Simulation summary

According to r²SCAN, Y3InCN (P6_3mc) has a cell volume V (Z = 2) of 241.2 Å³.
According to MACE-MPA-0 (machine-learned potential), Ga5PAs4 (I-4m2) has a cell volume V of 461.2 Å³, a number of formula units Z of 2 and a volume per atom of 23.06 Å³.
According to PBEsol, Sc5IrNi4 (P4/mmm) has a cell volume V (Z = 1) of 154.4 Å³ and a volume per atom of 15.44 Å³.
According to SevenNet-0 (machine-learned potential), NaAuC2 (P4/mmm) has a cell volume V (Z = 1) of 76.51 Å³.